Simulation summary

Formula & Space group & Functional & Result \\
\hline
calcium fluorosilicate & R-3 & r²SCAN+rVV10 & conventional cell volume (hexagonal axes, Z = 3) 299.5 Å³ \\
GdPt₂Si₂ & P4/nmm & r²SCAN+rVV10 & cell volume (10 atoms) 171.7 Å³ \\
MnCo₂Pd & P3m1 & PET-OMat-S (machine-learned potential) & unit cell volume (Z = 1) 50.76 Å³ \\
PrAg2In & Fm-3m & DFT-r2SCAN & unit cell volume 361.6 Å³; number of atoms in the cell 16 \\
ScZrTi2P2 & I4mm & MACE-MPA-0 (machine-learned potential) & cell volume V 197.7 Å³; number of formula units Z 2 \\
RbTa(BO₃)₂ & R-3 & DFT-r2SCAN & unit cell volume (hexagonal axes, Z = 3) 395.1 Å³ \\
RbWO3 & Pm-3m & DFT-r2SCAN & volume of the conventional unit cell 62.47 Å³; number of formula units Z 1 \\
CuAl2 & Cmmm & PET-OMAD-S (machine-learned potential) & unit cell volume (Z = 4) 169.4 Å³ \\
Cs2KAg3C6 & C2/m & mBEEF & unit cell volume (Z = 2) 698.6 Å³ \\
Cs₂ThCl₄IBr & Cm & DFT-r2SCAN & conventional cell volume 689.0 Å³; number of atoms in the cell 18; volume per atom 38.28 Å³ \\
Rb₂PtTe₂ & Immm & DFT-PBEsol & cell volume V 341.3 Å³; number of atoms in the cell 10 \\
Y₂ScFe₆Os₃B₆ & C222 & DFT-r2SCAN & unit cell volume 427.3 Å³; number of atoms in the cell 36; volume per atom 11.87 Å³ \\
PtNiCu2 & C2/m & PET-OMat-S (machine-learned potential) & conventional cell volume (Z = 2) 100.6 Å³ \\
Tm₁₂Fe₃In₂ & I4/mmm & DFT-PBE & cell volume V (34 atoms) 860.2 Å³; volume per atom 25.30 Å³ \\
ordered PtTe₀.₈₇₅Se₀.₁₂₅ & R3m & rev-vdW-DF2 & conventional cell volume (hexagonal axes) 1094 Å³; number of atoms in the cell 48 \\
YIr₃B₂ & P6/mmm & DFT-PBEsol & conventional cell volume (6 atoms) 79.17 Å³ \\